With r²SCAN+rVV10, we obtain for C11H7N5 (Cc) a carbon 2p occupation number per atom of 2.7, a centroid of the occupied C 2p PDOS (E_VBM = 0) of -4.86 eV, a hydrogen 1s occupation number per atom of 0.7, a centroid of the occupied H 1s PDOS (E_VBM = 0) of -5.11 eV, a nitrogen 2p occupation number per atom of 3.3 and a centroid of the occupied N 2p PDOS (E_VBM = 0) of -4.05 eV.

Calculations on Cs4SbBr (C2/c) with r²SCAN+rVV10 yield a bromine 4p occupation number per atom of 5.8 and a centroid of the occupied Br 4p PDOS (E_VBM = 0) of -4.13 eV.

Calculations on La5Pd2Pt5 (C2/m) with DFT (r2SCAN) yield a lanthanum 5d occupation number per atom of 2.0, a La 5d-band center vs. EF (occupied states) of -2.86 eV, a lanthanum 4f occupation number per atom of 0.2, a La 4f-band center vs. EF (occupied states) of -2.53 eV, a palladium 4d occupation number per atom of 9.3 and a Pd 4d-band center vs. EF (occupied states) of -3.18 eV.

Calculations on Ba2Cu2SbO6 (C2/m) with r²SCAN+U yield a barium 5p occupation number per atom of 5.9, a Ba 5p-band center vs. EF (occupied states) of -11.96 eV, a copper 3d occupation number per atom of 9.5, a Cu 3d-band center vs. EF (occupied states) of -3.18 eV, an antimony 5s occupation number per atom of 0.7 and a Sb 5s-band center vs. EF (occupied states) of -9.09 eV.

Calculations on Na2PbTeO6 (Pnn2) with DFT (r2SCAN) yield a tellurium 5p occupation number per atom of 1.3, a centroid of the occupied Te 5p PDOS (E_VBM = 0) of -4.73 eV, an oxygen 2p occupation number per atom of 5.0 and a centroid of the occupied O 2p PDOS (E_VBM = 0) of -1.89 eV.

With DFT (r2SCAN), we obtain for Sc3Zr (Imm2) a scandium 3d occupation number per atom of 1.8, a Sc 3d-band center vs. EF (occupied states) of -0.90 eV, a zirconium 4d occupation number per atom of 3.3 and a Zr 4d-band center vs. EF (occupied states) of -0.96 eV.

With DFT (r2SCAN), we obtain for monoclinic cesium hydrogen sulfate a cesium 5p occupation number per atom of 6.0, a centroid of the occupied Cs 5p PDOS (E_VBM = 0) of -5.54 eV, a hydrogen 1s occupation number per atom of 0.4, a centroid of the occupied H 1s PDOS (E_VBM = 0) of -8.21 eV, a sulfur 3p occupation number per atom of 1.3 and a centroid of the occupied S 3p PDOS (E_VBM = 0) of -5.90 eV.

Calculations on PdAuF5 (C2/c) with DFT (r2SCAN) yield a palladium 4d occupation number per atom of 7.9, a centroid of the occupied Pd 4d PDOS (E_VBM = 0) of -3.27 eV, a gold 5d occupation number per atom of 9.2, a centroid of the occupied Au 5d PDOS (E_VBM = 0) of -2.34 eV, a fluorine 2p occupation number per atom of 5.6 and a centroid of the occupied F 2p PDOS (E_VBM = 0) of -4.35 eV.